Simulation summary

[DFT-r2SCAN] C3Mo4Sc2Zn3 in C2/c, #15: N_3d(EF) of Sc in states/(eV·Sc atom) = 0.61, N_4d(EF) of Mo in states/(eV·Mo atom) = 0.88, N_3d(EF) of Zn in states/(eV·Zn atom) = 0.016, N_2p(EF) of C in states/(eV·C atom) = 0.11
[DFT-HSE06] YBO3 (yttrium orthoborate) in R-3c, #167: calculated band gap = 7.0 eV
[DFT-r2SCAN] Mg2Ru5SnSi2 in P4/mbm: Fermi-level density of states g(EF) in the presence of SOC = 0.62 per eV per atom
[r2SCAN+rVV10 shifted to the HSE06 gap] Br6CdCuTl2 in I4/m, #87: RI at 589 nm (polarization ⊥ c) = 2.27, nc(589 nm) = 2.33
[MEAM (force field)] Cr4Fe in I4/m, #87: V/N = 12 Å3/atom
[r2SCAN+U, scaled to measurement] As2MgO6 in P-31m, #162: r²SCAN+U emission energy Eem of Mn²⁺ = 2.01 eV
[DFT-r2SCAN] C4HfSiZr2 in P3m1, #156, (11-20) plane strained biaxially by +1.5%, remaining dimensions unchanged (remark: without LO-TO splitting): highest Γ-point phonon frequency = 737 cm-1
[DFT-HSE06] Al8FO27Ta6 in P1, #1: size of the largest magnetic moment inside any oxygen atomic sphere = 0.67 Bohr magnetons
[r2SCAN+U] BaO7Rb2U2 in I4/mmm, #139: electron density-of-states effective mass = 9.9 m_0, Nc at room temperature = 7.8e+20 cm^-3, spacing of the two lowest conduction bands in the spin channel of the CBM = 0.00 eV, density-of-states mass md* for holes = 38 m_0, valence band effective density of states Nv at room temperature = 5.9e+21 cm^-3, energy separation to the next valence band of the same spin = 0.00 eV
[r2SCAN+rVV10 with HSE06 band edges] As4CdIn4S in R3m, #160, As-on-S antisite: acceptor ionization energy (-/0) = 0.04 eV, (-/0) CTL below the CBM = 0.44 eV
[DFT-PBEsol] K2Se2Zn in Ibam, #72: E_f = -1.0 eV per atom
[PBEsol+DMFT at 600 K with a fixed double counting, paramagnetic] Al3Co2Pd3Zn in I4mm, #107, double counting: fixed, bands: pbesol, kelvin: 600: band gap of the paramagnetic state from DMFT = 0.0 eV, DMFT mass renormalization = 2.64, DMFT Sommerfeld coefficient per mole of formula units = 68.5 mJ/(mol K²), largest long-lived local moment along one axis in paramagnetic DMFT = 0.97 Bohr magnetons, largest DMFT instantaneous local moment m_inst along the spin quantisation axis = 1.60 Bohr magnetons
[DFT-r2SCAN] Sc5Ni4In in P4/mmm: V/N = 17 Å3/atom
[DFT-r2SCAN] Al6MoTi in P4/mmm, #123: σ_abs/V for a small spherical nanoparticle in water at λ = 400–700 nm = 8.1 μm²/μm³, σ_abs/V for a small spherical nanoparticle in water at λ = 700–1350 nm = 2.4 μm²/μm³
[DFT-r2SCAN] ilmenite silver bismuthate: E_f = -0.7 eV per atom
[DFT-PBEsol] Ca2Co2Mg in Immm, #71, in the unit cell of Ca2MgRh2: mean nearest-neighbour (NN) spacing = 2.620 Å, Co-site bond length averaged over the 3 nearest neighbours = 2.573 Å
[HSE06+D3] Ge6H14O5 in C2, #5, at 3 GPa: calculated band gap = 4.5 eV
[r2SCAN+rVV10] Bi2La4Ni in I4/mmm, #139: resistivity–mean free path product along the worst axis = 33.2 ×10⁻¹⁶ Ω m²
[DFT-r2SCAN] In3Na in Pm-3m, #221: bulk modulus = 35 GPa
[r2SCAN with spin–orbit coupling] Ag2ZnSiO4 in I-4 (remark: The undoped crystal's own electrons and holes change the coefficient by 10 μV/K or more up to 10¹⁸ per cm³ at 600 K and up to 10¹⁹ at 900 K, and the second set's often at heavier doping and lower temperature too. Those values, of which some even have their sign reversed, hang on the gap, and on giving electrons and holes the same relaxation time. r2SCAN usually makes a gap too narrow. HSE06 gives these bands a gap of 2.06 eV): ni at 600 K = 4.5e+16 cm^-3, ni at 900 K = 1.3e+18 cm^-3
[DFT-r2SCAN] NNi6Pd2 in Fm-3m, #225: plasma frequency ωp = 2.95 eV, rms band velocity at the Fermi level = 1.66 ×10⁵ m/s, ρ0 × λ = 10.4 ×10⁻¹⁶ Ω m², current spin polarization = -35 %
[DFT-r2SCAN] Cd4GeS6 in Cc: crystal density = 4.53 g/cm³, ΔE vs. competing phases = 1 meV per atom, cohesion energy = 3.04 eV per atom [experiment: density = 4.7 g/cm³ (monoclinic)]
[r2SCAN+U] F6InMoZn in P312, #149: site-resolved magnetic moment (Mo) = 1.77 Bohr magnetons
[HSE06 with spin–orbit coupling] YAgSi in P-62m: intrinsic conductivity normalised by the relaxation time τ at room temperature = 31 ×10¹⁸ per Ω m s, intrinsic conductivity normalised by the relaxation time τ at 600 K = 35 ×10¹⁸ per Ω m s, intrinsic conductivity normalised by the relaxation time τ at 900 K = 41 ×10¹⁸ per Ω m s
[derived from AMSET without the carriers' screening of phonons (r2SCAN's bands fitted to HSE06's, with spin-orbit coupling), and from the phonons' Boltzmann equation (r2SCAN+rVV10)] Al2CS in I-42d, #122: figure of merit zT at 900 K and optimal hole doping, with κl scaled from its 300 K value = 0.115
[r2SCAN+rVV10] bilayer GeBi2Se4: out-of-plane interlayer force constant per unit area = 36.9 GPa/nm, shear stiffness = 9.79 GPa/nm, gap between the layers' outermost nuclei = 2.83 Å
[DFT-r2SCAN] ReSi12Ti3W2 in C222, #21: magnetization M = 0.0 μB per atom
[DFT-r2SCAN] Mn2RhPt9 in P4/mmm: bulk modulus = 237 GPa
[r2SCAN+rVV10] AgCdGaTe3 in I-42d, #122: crystal density = 5.90 g/cm³, ΔE vs. competing phases = 10 meV per atom, cohesion energy = 2.87 eV per atom
[DFT-r2SCAN] Nb2NiPd in P4/mmm, #123: electric field gradient Vzz at Nb = -2.15 ×10²¹ V/m², Nb-site field-gradient asymmetry parameter = 0.12, unsigned quadrupole coupling constant (QCC) of Nb = 16.6 MHz, Nb NQR frequency ν_NQR (highest line) = 2.77 MHz, electric field gradient Vzz at Ni = -1.42 ×10²¹ V/m², Ni-site field-gradient asymmetry parameter = 0.00
[DFT-HSE06] Sc2AlN3 in I4/mmm (remark: doubtful: two programs disagree under PBEsol): lowest zone-center optical phonon frequency (negative if imaginary) = 59.81 cm-1
[DFT-r2SCAN] Ga3La2O10Pd11Th4 in I4/mmm, #139: V/N = 16 Å3/atom